Computed values

Q: What does PBEsol give for orthorhombic MnNbO₄ [Cmmm] (remark: not the ground state)?
A: The unit cell volume is 133.2 Å³ and the number of atoms in the cell is 12.